## monoclinic GaSnS3 (space group P2_1, monoclinic)
r2SCAN+rVV10 results
Fermi-level density of states g(EF) in the presence of SOC: 0.20 per eV per atom

## monoclinic Ca2MgIr2In3 (space group Cm, monoclinic)
r2SCAN results
Fermi-level density of states g(EF) in the presence of SOC: 0.49 per eV per atom

## TiCuAu2 (space group Pmmn)
r2SCAN results
Fermi-level density of states g(EF) in the presence of SOC: 0.56 per eV per atom

## Sc2IrPd (space group Fm-3m)
r2SCAN results
Fermi-level density of states g(EF) in the presence of SOC: 0.51 per eV per atom

## monoclinic RbNpMoO6 (space group C2/m, monoclinic)
r2SCAN results
Fermi-level density of states g(EF) in the presence of SOC: 0.15 per eV per atom

## hexagonal Nb5CuSn3 (space group P6_3/mcm, hexagonal)
r2SCAN results
Fermi-level density of states g(EF) in the presence of SOC: 0.48 per eV per atom

## Au2AgIn (space group Pmmn)
r2SCAN results
Fermi-level density of states g(EF) in the presence of SOC: 0.29 per eV per atom

## orthorhombic AuSn5 (space group Cmmm, orthorhombic)
r2SCAN results
Fermi-level density of states g(EF) in the presence of SOC: 0.47 per eV per atom

## FeCo2Ir (space group Fm-3m)
r2SCAN results
Fermi-level density of states g(EF) in the presence of SOC: 0.80 per eV per atom
cohesive energy Ec including the spin-orbit interaction: 5.13 eV/atom

## tetragonal SrPtZn (space group P4/nmm, tetragonal)
r2SCAN results
Fermi-level density of states g(EF) in the presence of SOC: 0.24 per eV per atom

## tetragonal In2SbTe (space group P4/mmm, tetragonal)
r2SCAN+rVV10 results
Fermi-level density of states g(EF) in the presence of SOC: 0.31 per eV per atom

## Ta2MoCo (space group P4/mmm)
r2SCAN results
Fermi-level density of states g(EF) in the presence of SOC: 0.54 per eV per atom

## trigonal Ti6Sn2C (space group P-3m1, trigonal)
r2SCAN results
Fermi-level density of states g(EF) in the presence of SOC: 0.57 per eV per atom

## tetragonal La8GaBi5 (space group I-4, tetragonal)
r2SCAN+rVV10 results
Fermi-level density of states g(EF) in the presence of SOC: 0.69 per eV per atom

## monoclinic Ba2In2Sn7 (space group C2/m, monoclinic)
r2SCAN results
Fermi-level density of states g(EF) in the presence of SOC: 0.37 per eV per atom

## orthorhombic BaAg2InSn (space group Imm2, orthorhombic)
r2SCAN results
Fermi-level density of states g(EF) in the presence of SOC: 0.45 per eV per atom